First-principles data

formula & space group & method & remark & result \\
\hline
monoclinic ClCsSe2Th & P21/m & r2SCAN+rVV10 & - & unit cell volume (10 atoms) 372.0 Å³ \\
hexagonal GaN & P63/mmc & rev-vdW-DF2 & - & conventional cell volume 63.27 Å³; number of formula units Z 2 \\
KInS2 & R-3m & LDA & - & unit cell volume (hexagonal axes, 12 atoms) 270.1 Å³; volume per atom 22.51 Å³ \\
D019 WIr3 & P63/mmc & r2SCAN & - & unit cell volume (8 atoms) 115.5 Å³ \\
monoclinic AsP3Se2Te4 & Cm & SCAN+rVV10 & - & unit cell volume 511.1 Å³; number of formula units Z 2 \\
Ni6InSb & P4/mmm & PET-OMat-S (machine-learned potential) & - & volume of the conventional unit cell 103.2 Å³; number of formula units Z 1 \\
monoclinic Nb2NiSe4Te2 & C2/m & r2SCAN+rVV10 & - & conventional cell volume 432.7 Å³; number of atoms in the cell 18; volume per atom 24.04 Å³ \\
TlCeTe2 & R-3m & r2SCAN+rVV10 & - & volume of the unit cell (hexagonal axes, 12 atoms) 440.2 Å³ \\
TiS2 & P63/mmc & GFN1-xTB (tight binding) & doubtful: it relaxed to a cell whose proportions differ from the given one's by over 8% & unit cell volume 102.4 Å³; number of atoms in the cell 6 \\
hexagonal Ga3Ir2Ti3 & P-62m & r2SCAN+rVV10 & - & volume of the unit cell (Z = 1) 124.7 Å³ \\
orthorhombic O3Rb2Sn & Cmcm & r2SCAN & - & conventional cell volume 459.6 Å³; number of atoms in the cell 24 \\
triclinic C24H26N8 & P-1 & r2SCAN+rVV10 & - & cell volume V 510.4 Å³; number of atoms in the cell 58 \\